First-principles data

Within r²SCAN, Ra3CaSn2O6 [No. 164] is found to have a volume of 20 Å³ per atom.

Rb2LiTlI4 [No. 10] was studied in HSE, where its volume equals 44 Å³ per atom.